{"formula": "a-Co₅₅Zr₁₈Sc₅B₂₂", "xc": "DFT (r2SCAN)", "remark": "a learned potential made the glass; this method failed its lab check", "vibrational thermal conductivity at 300 K [W/(m K)]": 0.69}
{"formula": "a-Fe₅₅W₁₃B₃₂", "xc": "DFT (r2SCAN)", "remark": "a learned potential made the glass; this method failed its lab check", "vibrational thermal conductivity at 300 K [W/(m K)]": 0.63}